Calculated properties

## SnPtMg (space group #216)
HSE12 results
bulk modulus K: 102 GPa

## AgPd6V (space group #225)
DFT (r2SCAN) results
bulk modulus K: 168 GPa

## MnMgTe2 (space group #115)
DFT (r2SCAN) results
bulk modulus K: 39 GPa

## Ca4PBr5 (space group #12)
DFT (r2SCAN) results
bulk modulus K: 23 GPa

## SnPb4Te5 (space group #71)
PET-OMat-S (machine-learned potential) results
bulk modulus K: 37 GPa

## Mn2SbTe (space group #187)
DFT (r2SCAN) results
bulk modulus K: 55 GPa

## Zr2TiPd4As4 (space group Pm)
DFT (r2SCAN) results
bulk modulus K: 136 GPa

## Mg4Co (space group C2/c)
EAM (force field) results
remark: doubtful: it relaxed to a cell whose proportions differ from the given one's by over 8%
bulk modulus K: 44 GPa

## Sc2Ba2O5 (space group #46)
DFT (r2SCAN) results
bulk modulus K: 108 GPa

## DyRh2Ge2 (space group I4/mmm)
DFT (r2SCAN) results
bulk modulus K: 148 GPa

## Ni4CuAg4 (space group #12)
PET-OMat-S (machine-learned potential) results
bulk modulus K: 123 GPa

## Al2CuZr (space group #166)
DFT (r2SCAN) results
bulk modulus K: 129 GPa